* trigonal ZnRhPuO6 (P-31c, No. 163): r²SCAN shifted to the HSE06 gap refractive index at 589 nm (across c) 3.69, refractive index at 589 nm (along c) 3.05
* MgSnTeO6 (P321): r²SCAN shifted to the HSE06 gap refractive index at 589 nm (across c) 1.91, refractive index at 589 nm (along c) 1.86
* trigonal Cs3RbHg2Cl8 (P-3m1, No. 164): r²SCAN+rVV10 shifted to the HSE06 gap refractive index at 589 nm (across c) 1.67, refractive index at 589 nm (along c) 1.76
* orthorhombic CsAlCl4 (Pnma, No. 62): r²SCAN+rVV10 shifted to the HSE06 gap refractive index at 589 nm (along a) 1.64, refractive index at 589 nm (along b) 1.63, refractive index at 589 nm (along c) 1.63
* trigonal SrMnTeO6 (P312, No. 149): r²SCAN+U shifted to the HSE06 gap refractive index at 589 nm (across c) 2.08, refractive index at 589 nm (along c) 1.93
* hexagonal Zn2In2S5 (P6_3mc, No. 186): r²SCAN+rVV10 shifted to the HSE06 gap refractive index at 589 nm (across c) 2.78, refractive index at 589 nm (along c) 3.05
* monoclinic Se (C2/c, No. 15): r²SCAN+rVV10 shifted to the HSE06 gap refractive index at 589 nm (at 25° from c) 2.73, refractive index at 589 nm (along b) 3.33, refractive index at 589 nm (at 45° from a) 3.94; vs measured: Se (P3121): refractive index 2.79 (single crystal, at 1060 nm, in the basal plane, 293 K)
* hexagonal KSnAs (P6_3mc, No. 186): r²SCAN+rVV10 shifted to the HSE06 gap refractive index at 589 nm (across c) 4.02, refractive index at 589 nm (along c) 2.99